Calculated properties

r²SCAN+rVV10 gives CaMg2Se3 in I4/mmm a total spin moment of 0.00 μB per formula unit.
DFT (r2SCAN) gives CsCl-type GaRu a magnetic moment of 0.00 μB per formula unit.